r²SCAN predicts that In10CdCo5 (201) [Pm, #6] has a surface formation energy of 0.89 J/m2.

PET-MAD-S 1.6+D3(BJ) (machine-learned potential) predicts that Cd2MgSTe2 (11-20) [P3m1, #156] (4.4-Å-thick slab) has a surface formation energy of 0.36 J/m2.

r2SCAN+rVV10 predicts that PbCa2O4 (111) [Pbam, #55] has a surface formation energy of 1.18 J/m2.

r2SCAN+rVV10 gives As2Se3 (301) [Pnma, #62] a surface formation energy of 0.24 J/m2.

SevenNet-l3i5 (machine-learned potential) predicts that the (100) surface of Y3IrO [Cmcm] (5.5 Å film) has a surface formation energy of 0.80 J/m2.

r²SCAN gives Ni21Ge2B6 (111) [Fm-3m, #225] a surface formation energy of 2.15 J/m2.

r2SCAN+rVV10 predicts that the (11-22) surface of K2Cu3Se3 [P63/mcm] has a surface formation energy of 0.35 J/m2.

r²SCAN gives Sn2Lu (001) [Cmcm, #63] (outermost layer Sn2Lu, subsurface Sn2Lu) a surface formation energy of 0.95 J/m2.